Calculations on orthorhombic Ca2LiN4Tc (Pmn21, no. 31) with r2SCAN yield an energy separation between the two highest valence bands of 0.00 eV.